First-principles data

* Mn3 O8 Zn3 [C2/m], (11-1) surface, top layer Mn2O4, then Zn, from the bulk band edges: r²SCAN surface ionization potential 5.54 eV
* Cu2 Hf3 Se8 Tl2 [C2/m], (100) surface, top layer Se, then Tl, from the bulk band edges: r2SCAN+rVV10 surface ionization potential 5.42 eV
* Sn2H3CPO3Cl2 [P-1], (010) surface, top layer H, then H, HC and SnPOCl, from the bulk band edges: HSE06 surface ionization potential 6.16 eV
* Bi4 Ge1 Te7 [P-3m1], (0001) surface, top layer Te, then Bi, Te and Bi, from the bulk band edges: r2SCAN+rVV10 surface ionization potential 5.11 eV
* B-Ta2O5 [C2/c], (001) surface, 10.7 Å thick: HSEsol surface ionization potential 9.56 eV
* CuNiO2 [I41/amd], (001) surface: r2SCAN+U surface ionization potential 5.10 eV
* Sb4SeTe5, sheet: HSE06@PBE ionization potential 5.01 eV
* langasite-type Sr3Ga3TaSi2O14, (10-10) surface, top layer O, then Sr, from the bulk band edges: r²SCAN surface ionization potential 7.25 eV
* O11 U2 V2 [P21/c], (100) surface: r²SCAN surface ionization potential 8.60 eV
* SiO2 [I-43m], (100) surface, ending in half a plane of O over Si, from the bulk band edges: r²SCAN surface ionization potential 10.62 eV [lab value: SiO2 (amorphous): surface ionisation energy 9.4 eV]
* CaGeO3 wollastonite [P-1], (01-1) surface, top layer O, then O and O, from the bulk band edges: r²SCAN surface ionization potential 7.52 eV
* Ag1 S3 Sn2 Te1 [R-3m], (01-15) surface, top layer a half-occupied layer of Sn, then 2 S, from the bulk band edges: HSE06 surface ionization potential 5.67 eV
* Ca5 Se4 Te1 [I4/m], (001) surface, top layer Ca5 Se4 Te1, then Ca5 Se4 Te1, from the bulk band edges: r2SCAN+rVV10 surface ionization potential 4.90 eV
* Ca5 S1 Se4 [Immm], (001) surface, top layer a half-occupied layer of CaSe, then CaSe, CaSe and CaSe, from the bulk band edges: r2SCAN+rVV10 surface ionization potential 5.04 eV
* Mg3Nb6O11 [P-3m1], (10-10) surface, ending in half a plane of O over MgO, from the bulk band edges: HSE06 surface ionization potential 4.31 eV
* SrO4Cl2, neutral O vacancy in a sheet, 28-atom cell: HSE06 (remark: doubtful) ionization potential 6.04 eV
* rutile GeO2, (210) surface, top layer O, then Ge, from the bulk band edges: HSE06 surface ionization potential 9.12 eV
* Ca1 O3 Ti1 [R3c], (11-20) surface: r²SCAN surface ionization potential 6.53 eV
* O5 Pr2 Ti1 [Pnma], (210) surface: r²SCAN (remark: 4f levels left out) surface ionization potential 6.23 eV
* Ca1 O6 Sc2 Ti1 [R3], (11-20) surface, top layer O, then O and O, from the bulk band edges: r²SCAN surface ionization potential 6.85 eV
* Ca2 Sn1 Sr1 Te4 [P2/m], (111) surface, top layer Ca2 Sn1 Sr1 Te4, then Ca2 Sn1 Sr1 Te4, from the bulk band edges: HSE06 surface ionization potential 4.68 eV
* In1 S4 Sb1 [P2/m], freestanding sheet, 2 monolayers: LDA surface ionization potential 6.47 eV
* C16H14N2O4Pb [C2/c], (110) surface, top layer a half-occupied layer of H, then H, from the bulk band edges: r2SCAN+rVV10 surface ionization potential 5.03 eV
* Sb2 Te3, freestanding sheet: PBEsol ionization potential 4.84 eV
* In2 O5 P1 [P-1], (01-1) surface, top layer O, then O, from the bulk band edges: HSE06 surface ionization potential 7.18 eV
* cubic RbNiF3 [Pm-3m], (100) surface, top layer RbF, then NiF2, from the bulk band edges: r2SCAN+U surface ionization potential 5.66 eV
* KYGeS4 [P21], (001) surface: r²SCAN surface ionization potential 4.44 eV
* As1 Bi2 S2 [C2/m], (100) surface, top layer Bi, then S and As, from the bulk band edges: HSE06 surface ionization potential 5.02 eV
* O4 Pb1 Zn2 [Imma], (101) surface: r²SCAN surface ionization potential 5.81 eV
* Ba2 Bi1 Hg1 Sb1 [Cmc21], (100) surface, 9.8 Å thick: WC surface ionization potential 3.66 eV
* Ba1 P4 Te2 [Pnma], (101) surface, top layer a half-occupied layer of Te, then Ba, from the bulk band edges: HSE06 surface ionization potential 4.87 eV
* P14 Sr3 [P21/c], (010) surface, top layer a half-occupied layer of SrP2, then P, from the bulk band edges: HSE06 surface ionization potential 4.71 eV